First-principles data

crystal	space group	theory	result
Ti4CON2	P2/m	r²SCAN	electrons per atom (filled shells, N 2p) 4.2; band centre from the Fermi level (filled shells, N 2p) -5.63 eV
Li2NaSbCl8	P-1	r²SCAN + spin-orbit coupling	r2SCAN gap with the coupling 1.60 eV